* Na2Ni3(PO4)2(OH)2 (C2/m, #12): r²SCAN+U √⟨u_a²⟩ of O at 298 K 0.093 Å, rms displacement of O along the b axis at 298 K 0.105 Å, r.m.s. amplitude of thermal vibration of O along the c-axis at T = 298 K 0.087 Å
* Ge4SeS3 (P-1, #2): strained cells' stresses (r²SCAN+rVV10) longitudinal elastic constant supplied to AMSET 60 GPa
* Ag7Al (Fm-3m, #225): DFT-PBEsol formation enthalpy -0.05 eV atom⁻¹
* Ga2HfTaN5 (Pca2_1, #29): DFT (r2SCAN) density 9.13 g/cm3, formation energy with respect to competing phases 76 meV/atom, cohesive energy (E_coh) 5.96 eV atom⁻¹
* Sc3Au2Zn4 (C2/m, #12): DFT (r2SCAN) R at λ = 450 nm 48 %, R at λ = 550 nm 49 %, R at λ = 633 nm 57 %, R at λ = 650 nm 58 %
* TlCuAsO4 (C2/c): DFT (r2SCAN) mean atomic volume 16.1 Å3/atom
* La3YSe6 (R-3, #148): DD-RSH-CAM with spin-orbit coupling theoretical energy gap 3.49 eV
* CuS2Br (P2_1/c, #14): r²SCAN+rVV10 me* 1.60 m_0
* Fm-3m Ag(110) on I41/amd ThCl4(101): r²SCAN+rVV10 (remark: this method failed a lab check: work of separation) work of separation (WoS) 0.397 J/m²
* Tl3Bi2SbSe6 (C2/m, #12): r²SCAN+rVV10 Sb–Se nearest-neighbor distance 2.90 Å, Bi–Se nearest-neighbor distance 2.95 Å, Tl–Se nearest-neighbor distance 3.22 Å
* RbLu(SO4)2 (P2/c, #13): DFT (r2SCAN) static relative permittivity 6.5
* wollastonite (CaSiO3) (P-1), electrons: HSE06 + spin-orbit coupling S (900 K, doping 1e+18 cm⁻³) -545 μV K⁻¹, S (900 K, doping 1e+19 cm⁻³) -348 μV K⁻¹, S (900 K, doping 1e+20 cm⁻³) -165 μV K⁻¹
* C9H9ClO3 (P21): r²SCAN+rVV10 average Bader volume of C 9.2 Å^3, average Bader volume of H 5.8 Å^3, average Bader volume of O 16.1 Å^3, average Bader volume of Cl 31.0 Å^3
* TaPt (P4/mmm, #123): hybrid DFT (HSE06) B0 269 GPa
* Y2FeRuSi2 (P-4m2, #115): DFT (r2SCAN) theoretical energy gap 0.00 eV
* TiGeO4 (Pmn2_1, #31): DFT (r2SCAN) static relative permittivity 53.4